## BiCu6O8 in Fm-3m
r²SCAN results
remark: may be too low, without LO-TO splitting
maximum phonon frequency: 557 cm-1